DFT results

We ran r2SCAN on Sr2SnMoO6 in P21/c, #14 and found that its mean Bader basin volume (Sr) is 15.9 Å³, its mean Bader basin volume (Sn) is 9.6 Å³, its mean Bader basin volume (Mo) is 10.5 Å³ and its mean Bader basin volume (O) is 13.2 Å³. When Zr5NbZn4 in P4/mmm, #123 is calculated with r2SCAN, the mean Bader basin volume (Zr) is 17.1 Å³, the mean Bader basin volume (Nb) is 22.6 Å³ and the mean Bader basin volume (Zn) is 20.1 Å³. When C14H8CuN4S2 in C2/c, #15 is calculated with r2SCAN+rVV10, the mean Bader basin volume (Cu) is 10.2 Å³, the mean Bader basin volume (C) is 10.4 Å³, the mean Bader basin volume (N) is 15.4 Å³, the mean Bader basin volume (H) is 6.5 Å³ and the mean Bader basin volume (S) is 28.6 Å³. When Zr6Ir2N in P21/c, #14 is calculated with r2SCAN, the mean Bader basin volume (Zr) is 16.9 Å³, the mean Bader basin volume (Ir) is 30.4 Å³ and the mean Bader basin volume (N) is 12.7 Å³. We ran r2SCAN on Co2Rh3Pt2 in Cmmm, #65 and found that its mean Bader basin volume (Co) is 10.0 Å³, its mean Bader basin volume (Rh) is 14.3 Å³ and its mean Bader basin volume (Pt) is 16.9 Å³. When Zr6CoPd2 in P-62m, #189 is calculated with r2SCAN, the mean Bader basin volume (Zr) is 17.6 Å³, the mean Bader basin volume (Co) is 19.9 Å³ and the mean Bader basin volume (Pd) is 25.6 Å³. When Ti5PdZn6 in Immm is calculated with r2SCAN, the mean Bader basin volume (Ti) is 12.1 Å³, the mean Bader basin volume (Pd) is 19.2 Å³ and the mean Bader basin volume (Zn) is 17.0 Å³. When C8H12Cl4FeN6 in P-1, #2 is calculated with r2SCAN+rVV10, the mean Bader basin volume (Fe) is 9.8 Å³, the mean Bader basin volume (C) is 8.4 Å³, the mean Bader basin volume (N) is 13.3 Å³, the mean Bader basin volume (H) is 4.0 Å³ and the mean Bader basin volume (Cl) is 30.0 Å³. We ran r2SCAN on NbRuPdPt in Pmmm, #47 and found that its mean Bader basin volume (Nb) is 12.1 Å³, its mean Bader basin volume (Ru) is 15.4 Å³, its mean Bader basin volume (Pd) is 15.0 Å³ and its mean Bader basin volume (Pt) is 17.7 Å³. When Y2ZrSe5 in Pnma, #62 is calculated with r2SCAN, the mean Bader basin volume (Y) is 15.3 Å³, the mean Bader basin volume (Zr) is 13.4 Å³ and the mean Bader basin volume (Se) is 28.8 Å³. When Mg2Fe3Sb in R-3m, #166 is calculated with r2SCAN, the mean Bader basin volume (Mg) is 6.3 Å³, the mean Bader basin volume (Fe) is 19.0 Å³ and the mean Bader basin volume (Sb) is 27.9 Å³. We ran r2SCAN on Mn2Pd6Cu in P42/mnm, #136 and found that its mean Bader basin volume (Mn) is 10.7 Å³, its mean Bader basin volume (Pd) is 16.3 Å³ and its mean Bader basin volume (Cu) is 11.5 Å³. We ran r2SCAN on LaScMg2 in P4/mmm, #123 and found that its mean Bader basin volume (La) is 32.2 Å³, its mean Bader basin volume (Sc) is 19.9 Å³ and its mean Bader basin volume (Mg) is 28.4 Å³. We ran r2SCAN on Sc3Ni2IrSn3 in P-62m and found that its mean Bader basin volume (Sc) is 11.4 Å³, its mean Bader basin volume (Ni) is 20.1 Å³, its mean Bader basin volume (Ir) is 22.8 Å³ and its mean Bader basin volume (Sn) is 22.4 Å³. We ran r2SCAN on Sr3Cu4Zn7 in C2/m and found that its mean Bader basin volume (Sr) is 20.5 Å³, its mean Bader basin volume (Cu) is 19.2 Å³ and its mean Bader basin volume (Zn) is 19.7 Å³. When Sr3Zn2 in Immm, #71 is calculated with r2SCAN, the mean Bader basin volume (Sr) is 28.5 Å³ and the mean Bader basin volume (Zn) is 49.4 Å³. When Ba2NpO2(PO4)2 in C2/m, #12 is calculated with r2SCAN+U, the mean Bader basin volume (Ba) is 24.9 Å³, the mean Bader basin volume (Np) is 14.6 Å³, the mean Bader basin volume (P) is 2.9 Å³ and the mean Bader basin volume (O) is 16.3 Å³. When Li2CmMo4PoO16 in P-4, #81 is calculated with r2SCAN, the mean Bader basin volume (Li) is 3.8 Å³, the mean Bader basin volume (Cm) is 16.2 Å³, the mean Bader basin volume (Mo) is 9.9 Å³, the mean Bader basin volume (Po) is 14.5 Å³ and the mean Bader basin volume (O) is 13.9 Å³. We ran r2SCAN on La5Ir2Cu in I4/mcm, #140 and found that its mean Bader basin volume (La) is 26.0 Å³, its mean Bader basin volume (Ir) is 29.9 Å³ and its mean Bader basin volume (Cu) is 32.6 Å³. We ran r2SCAN+rVV10 on AcH2I3 in C2/m, #12 and found that its mean Bader basin volume (Ac) is 27.8 Å³, its mean Bader basin volume (H) is 10.9 Å³ and its mean Bader basin volume (I) is 56.8 Å³. When Hf5S8 in R-3m, #166 is calculated with r2SCAN, the mean Bader basin volume (Hf) is 12.6 Å³ and the mean Bader basin volume (S) is 25.2 Å³. When NbNi6Te2 in I4mm, #107 is calculated with r2SCAN, the mean Bader basin volume (Nb) is 12.4 Å³, the mean Bader basin volume (Ni) is 12.0 Å³ and the mean Bader basin volume (Te) is 24.5 Å³. When Ba8PdPt4 in Cm, #8 is calculated with r2SCAN, the mean Bader basin volume (Ba) is 36.5 Å³, the mean Bader basin volume (Pd) is 33.8 Å³ and the mean Bader basin volume (Pt) is 43.2 Å³. We ran r2SCAN+rVV10 on CsRb2AsBr6 in P21/c, #14 and found that its mean Bader basin volume (Cs) is 39.7 Å³, its mean Bader basin volume (Rb) is 29.4 Å³, its mean Bader basin volume (As) is 15.9 Å³ and its mean Bader basin volume (Br) is 41.9 Å³.